InSnTe₃ in P3̄1m by HSE06+D3(BJ) -> conventional cell volume (10 atoms) 320.7 Å³
scheelite-type sodium pertechnetate by r2SCAN -> cell volume (24 atoms) 326.6 Å³